Within r²SCAN+rVV10, LiTlSnTe2 (C2/m) is found to have an electric field gradient V_zz at Sn of -8.19 ×10²¹ V/m² and a η_Q(Sn) of 0.24.
Within DFT (r2SCAN), HfCo6Ga5 (Cmmm) is found to have a total magnetic moment per atom of 0.00 μB per atom.